DFT results

DFT (r2SCAN) predicts that Zr₃HfSc₂N₆ (No. 12) has an interband ε2 (3 eV) of 1.5 and an interband ε2 (5 eV) of 5.0.